rhombohedral CdAlSbTe (R3m, #160) by r²SCAN -> unit cell volume (hexagonal axes) 384.0 Å³, number of atoms in the cell 12
tetragonal LaRhAsO (P4/nmm, #129) by r²SCAN -> unit cell volume (8 atoms) 145.9 Å³, volume per atom 18.24 Å³
monoclinic Cu2GeS3 (Cc, #9) by r2SCANh -> unit cell volume (24 atoms) 438.5 Å³
skutterudite CeFe4P12 by r2SCAN-L -> unit cell volume 475.0 Å³, number of formula units Z 2
monoclinic Co4RhPt (C2, #5) by r²SCAN -> unit cell volume (12 atoms) 146.9 Å³
Nb4CN3 (Cmmm) by PBE -> unit cell volume (Z = 2) 175.7 Å³, volume per atom 10.98 Å³
rhombohedral Pd3SbO8 (R-3m, #166) by r²SCAN -> unit cell volume (hexagonal axes, Z = 3) 488.9 Å³
hexagonal Ba3LaRuIrO9 (P63mc, #186) by r²SCAN -> unit cell volume (30 atoms) 462.0 Å³
tetragonal RhAl2 (P4/mmm, #123) by MACE-MPA-0 (machine-learned potential) -> unit cell volume 50.55 Å³, number of atoms in the cell 3
orthorhombic NbSe2F (Amm2, #38) by SevenNet-0 (machine-learned potential) -> unit cell volume (Z = 4) 444.6 Å³, volume per atom 27.79 Å³
HfFe3Ag2As4 (R-3m) by r2SCAN+rVV10 -> unit cell volume (hexagonal axes) 520.8 Å³, number of atoms in the cell 30
rhombohedral Ca2Hg3Ge (R-3m, #166) by PBE -> unit cell volume (hexagonal axes) 454.9 Å³, number of formula units Z 3